Computed values

W2Mo2NbCrC6 (Cm) | PBEsol (remark: doubtful: it relaxed to a cell whose proportions differ from the given one's by over 8%) | unit cell volume 242.2 Å³ | number of formula units Z 2 | volume per atom 10.09 Å³
intermetallic MgAu<sub>4</sub>Sn (F-43m, no. 216) | r²SCAN+rVV10 | cell volume 469.0 Å³ | number of atoms in the cell 24
Sc<sub>2</sub>O<sub>2</sub>S (P-3m1, no. 164) | PBEsol0 | cell volume (5 atoms) 65.98 Å³ | volume per atom 13.20 Å³
TaNb3Sb4 (Pmm2) | MACE-MPA-0+D3(BJ) (machine-learned potential) | unit cell volume 166.7 Å³ | number of formula units Z 1 | volume per atom 20.84 Å³
intermetallic AgIn (P4/mmm, no. 123) | PBEsol | cell volume V 39.61 Å³ | number of formula units Z 1 | volume per atom 19.81 Å³
Sr2Au6ZnGe (C2/m) | r²SCAN | cell volume 461.4 Å³ | number of atoms in the cell 20
Al<sub>4</sub>N<sub>3</sub>Sb (Cm, no. 8) | PET-OMat-S (machine-learned potential) | cell volume 243.9 Å³ | number of atoms in the cell 16
Rh | PBE | unit cell volume (4 atoms) 56.68 Å³
MgNb2B5 (R-3m) | r²SCAN | volume of the conventional unit cell (hexagonal axes) 483.8 Å³ | number of formula units Z 6
RhAg₂Cl₆ (R3̄) | rVV10 | unit cell volume (hexagonal axes) 611.1 Å³ | number of atoms in the cell 27
SiC (P3m1, no. 156) | HSEsol | volume of the unit cell (10 atoms) 101.8 Å³
GeC (P-6m2) | PBE | unit cell volume (2 atoms) 22.72 Å³
zirconium titanium arsenide ZrTiAs<sub>2</sub> (P-3m1, no. 164) | SevenNet-l3i5 (machine-learned potential) | volume of the unit cell 152.5 Å³ | number of formula units Z 2 | volume per atom 19.07 Å³
intermetallic SrMg<sub>2</sub>Ag<sub>4</sub>Al (R-3m, no. 166) | r²SCAN | conventional cell volume (hexagonal axes, 24 atoms) 516.7 Å³
TiOF<sub>2</sub> (P4/mmm, no. 123) | optB86b-vdW | cell volume 56.40 Å³ | number of formula units Z 1
AlZn<sub>2</sub>NO<sub>2</sub> (Cmc2<sub>1</sub>, no. 36) | HSE06 | unit cell volume (Z = 4) 273.1 Å³
palladium nickel oxide PdNiO<sub>2</sub> (R-3m, no. 166) | TM | volume of the conventional unit cell (hexagonal axes, 12 atoms) 127.4 Å³
KMnFeF6 (F-43m) | r²SCAN+rVV10 | cell volume V (36 atoms) 512.6 Å³ | volume per atom 14.24 Å³
SnGe<sub>2</sub>Te<sub>3</sub> (P1, no. 1) | PET-OMat-S (machine-learned potential) | cell volume (6 atoms) 181.4 Å³ | volume per atom 30.24 Å³
hafnium titanium nitride HfTiN (Pmn2<sub>1</sub>, no. 31) | BLYP | unit-cell volume (6 atoms) 86.89 Å³
intermetallic Mg<sub>5</sub>HfAg<sub>4</sub> (P4/mmm, no. 123) | r²SCAN | conventional cell volume (10 atoms) 187.4 Å³ | volume per atom 18.74 Å³
MgSnO2 (P4/nmm) | SevenNet-l3i5 (machine-learned potential) | volume of the conventional unit cell 125.7 Å³ | number of formula units Z 2
ordered Cd<sub>0.25</sub>Zn<sub>0.75</sub>S (P-4m2, no. 115) | Stillinger-Weber (force field) | cell volume (8 atoms) 167.6 Å³
VSbO<sub>4</sub>Se (P1, no. 1) | r²SCAN+U+rVV10 | volume of the conventional unit cell (Z = 9) 894.6 Å³
Mg<sub>5</sub>AsP<sub>7</sub> (Cm, no. 8) | r²SCAN | unit cell volume 484.6 Å³ | number of formula units Z 2 | volume per atom 18.64 Å³
PoTe (Fm-3m, no. 225) | r²SCAN+rVV10 | cell volume V (8 atoms) 273.4 Å³ | volume per atom 34.17 Å³
silver aluminum selenide AgAlSe<sub>2</sub> (P-4m2, no. 115) | r²SCAN | unit cell volume (Z = 1) 98.16 Å³
intermetallic CdPt<sub>5</sub>Pd<sub>2</sub> (I4/mmm, no. 139) | HSE06 | unit-cell volume (16 atoms) 247.1 Å³ | volume per atom 15.44 Å³
V2AlZn5 (C222) | MACE-MPA-0 (machine-learned potential) | volume of the unit cell (16 atoms) 232.0 Å³
ZnTa2O6 (P42/mnm) | PBE | cell volume V 213.1 Å³ | number of atoms in the cell 18
cesium sodium hafnium selenide Cs<sub>2</sub>Na<sub>2</sub>HfSe<sub>4</sub> (C222, no. 21) | PBEsol | unit cell volume 652.7 Å³ | number of formula units Z 2 | volume per atom 36.26 Å³
CuAl (R-3m) | PBE | cell volume V (hexagonal axes) 168.2 Å³ | number of atoms in the cell 12 | volume per atom 14.02 Å³